compound & space group & system & method & remark & result \\
\hline
YScAlN3 & P3m1 & +2% uniaxial strain along [0001], other dimensions held & LAK & - & hole effective mass (harmonic mean over directions) 0.455 m_0; E$_{strain}$ 6.386 meV/atom; applied uniaxial stress (σ > 0 for tension) 8.765 GPa \\
Pt2B & P63/mmc & +1.5% biaxial strain in the (0001) plane & PET-OMat-S (machine-learned potential) & without LO-TO splitting & highest optical phonon frequency at Γ 438 1/cm \\
AgSnF$_{5}$ & C2/c & (110) face, top layer Ag, then F, from the bulk band edges & DFT-r2SCAN & - & surface electron affinity χ 5.45 eV \\
ZrMnCuSi$_{2}$ & I$\bar{4}$m2 & - & DFT-r2SCAN & - & atomic volume 14.6 Å3/atom \\
Ca6HfO8 & Fm-3m & (210) surface, ending in HfO2 (out of Ca2HfO2) over O, from the bulk band edges & DFT-HSE06 & - & surface electron affinity χ 0.26 eV \\
L10 NbIr (101)/fcc Cu (110) junction, lattice match 4 & - & - & r2SCAN+rVV10 & - & W$_{sep}$ 3.69 J m⁻²; shortest interatomic distance across the interface 2.47 Å; contact potential difference Φ(NbIr) − Φ(Cu) -0.112 eV \\
Sc$_{3}$ZnGa$_{2}$ & P$\bar{3}$m1 & - & DFT-r2SCAN & - & number of 3d electrons per scandium atom in filled states 2.0; occupied Sc 3d band center relative to the Fermi level -1.80 eV; number of 3d electrons per zinc atom in filled states 9.9; occupied Zn 3d band center relative to the Fermi level -7.45 eV; number of 4s electrons per gallium atom in filled states 1.3; occupied Ga 4s band center relative to the Fermi level -6.69 eV \\
Zr4AgAl3 & I4/mmm & - & DFT-PBEsol & - & minimum optical phonon frequency ω$_{min}$ at the Γ point (imaginary modes negative) 105.2 1/cm; basal-plane resistivity due to electron-phonon scattering at 300 K 24.32 micro-ohm cm; e-ph resistivity at 300 K (I ∥ c) 99.28 micro-ohm cm; e-ph coupling constant 0.572; electron mean free path λ (300 K) 4.213 nm \\
Mn$_{3}$Al$_{4}$Cr$_{2}$O$_{12}$ & C2/m & - & r2SCAN+U shifted to the HSE06 gap & - & energy at which direct absorption first reaches 1 per micrometre 4.64 eV; calculated offset of the absorption onset above the band gap 0.19 eV; energy at which direct absorption first reaches 10 per micrometre 5.37 eV; 589 nm absorption coefficient due to k-conserving transitions 0.00 per μm; limiting efficiency of a 0.5-micrometre-thick solar cell based on the direct absorption spectrum 0.0 % \\
Y$_{3}$IrPd$_{2}$Al$_{3}$ & P$\bar{6}$2m & - & DFT-PBEsol & - & E$_{f}$ -0.89 eV per atom \\
sapphire (Al$_{2}$O$_{3}$) & - & substitutional niobium impurity at the aluminum site (Nb$_\text{Al}$) & DFT-HSE06 & - & E(2−/1−) - E$_{VBM}$ 8.07 eV; E$_{CBM}$ - E(2−/1−) 0.02 eV \\
Ni5SiTe2 & I4/mmm & - & r2SCAN+rVV10 & metallic, and in good metals electrons carry most of the heat & electronic thermal conductivity at 300 K from the Wiedemann–Franz law (r2SCAN) 20 W m⁻¹ K⁻¹; ratio of bulk to shear moduli (K/G) 1.35; longitudinal sound velocity 3.71 km/s; shear-wave speed c$_{s}$ 2.26 km/s; average speed of sound 2.50 km/s; characteristic Debye temperature Θ 298 K; κ$_{min}$ 0.74 W m⁻¹ K⁻¹ \\
Dy$_{3}$Si$_{2}$O$_{6}$Cl$_{5}$ & C2/m & - & DFT-r2SCAN & - & ratio of bulk to shear moduli (K/G) 1.99; longitudinal sound velocity 4.82 km/s; shear-wave speed c$_{s}$ 2.64 km/s; average speed of sound 2.94 km/s; characteristic Debye temperature Θ 327 K; κ$_{min}$ 0.78 W m⁻¹ K⁻¹ \\
skutterudite RhAs$_{3}$ & - & hole carriers & r2SCAN + SOC & The undoped crystal's own electrons and holes change the coefficient by 10 μV/K or more up to 10¹⁸ per cm³ at 300 K, up to 10¹⁹ at 600 K and up to 10¹⁹ at 900 K, and the second set's often at heavier doping and lower temperature too. Those values hang on the gap, and on giving electrons and holes the same relaxation time. r2SCAN can close a real gap. HSE06 gives these bands a gap of 0.04 eV & thermopower at 600 K for a doping level of 1e+18 cm⁻³ 34 uV/K; thermopower at 600 K for a doping level of 1e+19 cm⁻³ 56 uV/K; thermopower at 600 K for a doping level of 1e+20 cm⁻³ 54 uV/K \\
Nb$_{5}$Ga & Cmmm & - & r2SCAN with the coupling to phonons & - & Sommerfeld coefficient γ (r2SCAN, SOC-corrected where applicable) 22.76 mJ/(mol K²) \\
Al$_{2}$Hf$_{2}$O$_{7}$ & Fd$\bar{3}$m & - & DFT-r2SCAN & - & shear modulus μ 145 GPa; modulus of elasticity 366 GPa \\
BaP$_{3}$ & C2/m & electron carriers & HSE06 + SOC & - & thermopower at 600 K for a doping level of 1e+18 cm⁻³ -527 uV/K; thermopower at 600 K for a doping level of 1e+19 cm⁻³ -330 uV/K; thermopower at 600 K for a doping level of 1e+20 cm⁻³ -144 uV/K \\
Mn$_{2}$HfSe$_{6}$ & C2/m & - & r2SCAN+rVV10 & - & principal component of the electric field gradient at the manganese site -0.90 ×10²¹ V/m²; manganese electric field gradient (EFG) asymmetry parameter 0.94; unsigned quadrupole coupling constant (QCC) of Mn 7.20 MHz; highest-frequency Mn NQR line 1.92 MHz; principal component of the electric field gradient at the hafnium site -6.52 ×10²¹ V/m²; hafnium electric field gradient (EFG) asymmetry parameter 0.26 \\
CaIn$_{10}$O$_{16}$ & R3m & - & DFT-r2SCAN & - & largest eigenvalue of κ$_{lat}$ (r2SCAN, phonon BTE, T = 300 K) 5.89 W m⁻¹ K⁻¹ \\
La$_{2}$PtSi$_{3}$ & P6/mmm & - & DFT-r2SCAN & - & average QTAIM charge of La 1.55 e; average QTAIM charge of Pt -1.76 e; average QTAIM charge of Si -0.45 e \\
InGaSb & P6$_{3}$/mmc & - & DFT-HSE06 & - & mean density of states in a window of roughly ±0.4 eV centred on E$_{F}$ 0.357 states/eV per atom; highest Γ-point phonon frequency of the simulation cell 136.0 1/cm \\
CsCdHgGaSe$_{4}$ & C2 & - & SevenNet-0 (machine-learned potential) & - & E$_{f}$ -0.64 eV per atom \\
Immm Rb2PtS2(011) on C2/m As2Te3(201) & - & - & r2SCAN+rVV10 with HSE06 band edges & - & VBO (Rb$_{2}$PtS$_{2}$ − As$_{2}$Te$_{3}$) 0.227 eV; CBO (Rb$_{2}$PtS$_{2}$ − As$_{2}$Te$_{3}$) 1.97 eV \\
Pt$_{2}$ZnIn & P4/mmm & - & DFT-r2SCAN & - & electronic density of states N(E$_{F}$) with SO coupling 0.33 per eV per atom \\